| compound | space group | case | functional | dissolution energy of copper [eV] | heat of solution of copper at its solubility limit [eV] | Cu-induced volume change per dopant atom [Å3] | ΔH_sol(saturation) − ΔH_sol(elemental reference) [eV] |
|---|---|---|---|---|---|---|---|
| tungsten aluminium boride MAB phase | - | single copper impurity atom | r²SCAN | -0.16 | 0.10 | -1.9 | 0.26 |
| Re3B4 | #194 | single copper impurity atom | r²SCAN | 2.43 | 2.43 | -1.6 | 0.00 |